Formula & Space group & Case & Method & Result \\
\hline
MgSr$_3$Ba$_{12}$ & P4/mmm, #123 & - & r²SCAN & energy above hull 46 meV/atom; cohesive energy 1.96 eV/atom; states at Fermi level 1.04 per eV per atom; unenhanced Sommerfeld coefficient 39.0 mJ/(mol K²); density 3.27 g/cm³ \\
V2FeNiSn2 & I-42d & (110) surface, 4.1 Å film & PBEsol+DMFT & electronic heat capacity coefficient γ 56.094 mJ/(mol K²) \\
In$_4$PAs$_2$Sb & I$\bar{4}$, #82 & - & r²SCAN & lowest optical phonon at the zone centre (negative if imaginary) 52.36 cm⁻¹; mean linear thermal expansion coefficient at 300 K 5.170 10⁻⁶/K; mean Grüneisen parameter at 300 K 0.647; heat capacity at constant pressure at 300 K 189.44 J/(mol K); entropy at 298.15 K 304.16 J/(mol K) \\
AlRu$_2$Nb$_6$ & C2/m, #12 & - & r²SCAN & energy above hull 42 meV/atom; cohesive energy 6.39 eV/atom; states at Fermi level 0.55 per eV per atom; unenhanced Sommerfeld coefficient 11.79 mJ/(mol K²); density 8.79 g/cm³ \\
Fe3Zn & P2/m & - & r²SCAN & energy above hull 22 meV/atom; cohesive energy 3.86 eV/atom; states at Fermi level 0.55 per eV per atom; unenhanced Sommerfeld coefficient 5.24 mJ/(mol K²); density 7.99 g/cm³ \\
Ru$_5$VNb$_2$ & Pbam, #55 & - & r²SCAN & energy above hull 0.0 meV/atom; cohesive energy 6.44 eV/atom; states at Fermi level 0.37 per eV per atom; unenhanced Sommerfeld coefficient 7.04 mJ/(mol K²); density 10.55 g/cm³ \\
AgSc$_3$C & Imma, #74 & - & r²SCAN & energy above hull 0.0 meV/atom; cohesive energy 4.99 eV/atom; states at Fermi level 0.96 per eV per atom; unenhanced Sommerfeld coefficient 11.35 mJ/(mol K²); density 4.64 g/cm³ \\
FeMn$_3$O$_4$ & I$\bar{4}$2m, #121 & temperature: 300 & PET-OMat, anharmonic (SCPH), at 300 K, on a structure that the potential relaxed and DFT didn't & volume at 300 K by SCPH in a learned potential 14.13 Å³ per atom; vibrational entropy at 300 K by SCPH in a learned potential 199.2 J/(mol K) \\
GaNi$_4$Y & Cmmm, #65 & - & r²SCAN & energy above hull 0.0 meV/atom; cohesive energy 4.73 eV/atom; states at Fermi level 0.47 per eV per atom; unenhanced Sommerfeld coefficient 6.72 mJ/(mol K²); density 7.90 g/cm³ \\
Pa$_3$Te & Pm$\bar{3}$m, #221 & at: R & PBEsol, harmonic, at constant volume & harmonic heat capacity at 298 K by PBEsol 97.2 J/(mol K) \\
Ga$_2$LaP$_3$ & Amm2, #38 & - & PET-MAD, harmonic, on a structure that the potential relaxed and DFT didn't & ratio of the lowest phonon gap's upper edge to its lower (1 if there is no gap) by a learned potential 1.03; zero-point energy by a learned potential 39.5 meV per atom; vibrational entropy at 298 K by a learned potential 177.0 J/(mol K) \\
MnNa$_6$O$_4$ & P6$_3$mc, #186 & - & r2SCAN+U & vibrational entropy (50 K) 18 J/(mol K); vibrational entropy (100 K) 75 J/(mol K); vibrational entropy (200 K) 192 J/(mol K); vibrational entropy (298 K) 284 J/(mol K); vibrational entropy (600 K) 462 J/(mol K); vibrational entropy (1000 K) 600 J/(mol K) \\
BaTbAgS3 & C2/m & - & r2SCAN+rVV10 & vibrational entropy (50 K) 38.4 J/(mol K); vibrational entropy (100 K) 91.8 J/(mol K); vibrational entropy (200 K) 174.0 J/(mol K); vibrational entropy (298 K) 228.6 J/(mol K); vibrational entropy (600 K) 330.6 J/(mol K); vibrational entropy (1000 K) 406.2 J/(mol K) \\
Ru$_4$TaNb$_3$ & P4/mmm, #123 & - & PBEsol+DMFT & electronic heat capacity coefficient γ 22.520 mJ/(mol K²) \\
Zn$_4$Co & I4/mmm, #139 & - & r²SCAN & energy above hull 88 meV/atom; cohesive energy 2.10 eV/atom; states at Fermi level 0.23 per eV per atom; unenhanced Sommerfeld coefficient 2.70 mJ/(mol K²); density 8.05 g/cm³ \\
ZnMgLa & P$\bar{6}$2m, #189 & - & r²SCAN & energy above hull 0.0 meV/atom; cohesive energy 2.66 eV/atom; states at Fermi level 0.85 per eV per atom; unenhanced Sommerfeld coefficient 6.00 mJ/(mol K²); density 5.01 g/cm³ \\